First-principles data

* chalcopyrite TlCuS2: r²SCAN lightness in the CIE L*a*b* color space 61, redness (a*) 3, b* coordinate in CIELAB colour space 10, C* value in CIELAB color space 11